Computed values

DFT (r2SCAN) gives Cu6ZnO8 [Fm-3m] (remark: metallic, and in good metals electrons carry most of the heat) a B/G ratio of 4.29, a longitudinal sound velocity of 6.18 km s⁻¹, a shear wave velocity of 2.61 km s⁻¹, a Debye sound velocity v_D of 2.95 km s⁻¹, a Debye temperature θ_D of 381 K and a κ_min of 1.2 W/(m·K). DFT (r2SCAN) predicts that B1 Eu1 Li1 O3 [C2/m] has an E_f of -2.8 eV/atom.